Task: estimate the r2SCAN result for Fe3Co (space group P4/mmm).
Answer: constant-volume heat capacity at 50 K 9.6 J/(mol K), constant-volume heat capacity at 100 K 43.2 J/(mol K), constant-volume heat capacity at 200 K 78.8 J/(mol K), constant-volume heat capacity at 298 K 89.6 J/(mol K), constant-volume heat capacity at 600 K 97.2 J/(mol K) and constant-volume heat capacity at 1000 K 98.8 J/(mol K)

Task: estimate the PBEsol+DMFT result for PdCuAsO (space group P4/nmm, no. 129) (under biaxial strain of +0.75% in the (001) plane).
Answer: electronic heat capacity coefficient 10.104 mJ/(mol K²)